Computed values

Ta2V2HfCr7Mo4 (space group I-42m) / PBEsol / conventional cell volume: 441.9 Å³ / number of formula units Z: 2
ordered Cd₀.₈Hg₀.₂Se (space group #119) / PBEsol / conventional cell volume (20 atoms): 568.1 Å³
Hg2Zn2STe3 (space group R3m) / LDA / conventional cell volume (hexagonal axes): 673.8 Å³ / number of formula units Z: 3
SnBi₄S₇ (tin bismuth sulfide) (space group #8) / HSE06 / conventional cell volume (24 atoms): 636.8 Å³ / volume per atom: 26.53 Å³
NaBi₂InO₆ (sodium bismuth indium oxide) (space group #4) / r²SCAN / conventional cell volume (20 atoms): 271.2 Å³
TiV₃Pd₈ intermetallic (space group #12) / PBEsol (remark: doubtful: it relaxed to a cell whose proportions differ from the given one's by over 8%) / conventional cell volume (Z = 2): 337.6 Å³ / volume per atom: 14.07 Å³
W3Mo (space group Ama2) / EAM (force field) / conventional cell volume: 265.9 Å³ / number of atoms in the cell: 16
K1 O8 S2 Y1 (space group #147) / r²SCAN / conventional cell volume (12 atoms): 186.7 Å³
ordered Cd₀.₅Zn₀.₅Se (space group #122) / SCAN+rVV10 / conventional cell volume (16 atoms): 402.8 Å³
Ba₃Pd₂Sn₂ intermetallic (space group #57) / r²SCAN / conventional cell volume: 870.0 Å³ / number of atoms in the cell: 28
Sn2PbSi (space group P-4m2) / BLYP / conventional cell volume: 147.0 Å³ / number of formula units Z: 1
cubic RbCdCl3 (space group Pm-3m) / PBEsol+D3 / conventional cell volume (5 atoms): 136.5 Å³
AgMg2InS4 (space group Cmmm) / r2SCAN+rVV10 / conventional cell volume (16 atoms): 299.0 Å³
V₂Mo₂O₇ (vanadium molybdenum oxide) (space group #12) / PBEsol / conventional cell volume: 266.2 Å³ / number of formula units Z: 2
Au3AsSe3 (space group R3c) / SevenNet-l3i5 (machine-learned potential) / conventional cell volume (hexagonal axes, 42 atoms): 1038 Å³
AgZr₃ intermetallic (space group #187) / MS-PBEl / conventional cell volume: 87.30 Å³ / number of atoms in the cell: 4 / volume per atom: 21.83 Å³
zircon-type TmVO₄ / r²SCAN / conventional cell volume (Z = 4): 306.5 Å³
C2 Nb1 Si1 (space group #156) / MACE-MPA-0 (machine-learned potential) / conventional cell volume (4 atoms): 50.34 Å³
Heusler Ni₂CuSn / optB88-vdW / conventional cell volume: 217.3 Å³ / number of atoms in the cell: 16
Ag2 Br1 Cl3 Cs3 I1 (space group #119) / r²SCAN / conventional cell volume (Z = 2): 784.9 Å³
Cu2 Hg1 Se2 Si1 Te2 (space group #42) / PBEsol / conventional cell volume: 791.4 Å³ / number of atoms in the cell: 32
LiCa₂Mg intermetallic (space group #221) / r²SCAN / conventional cell volume (16 atoms): 509.4 Å³
Sr32Mg15SiP32 (space group Cm) / LAK / conventional cell volume (160 atoms): 4352 Å³
Mg₃HgAs₁₆ (magnesium mercury arsenide) (space group #5) / r²SCAN / conventional cell volume: 954.0 Å³ / number of formula units Z: 2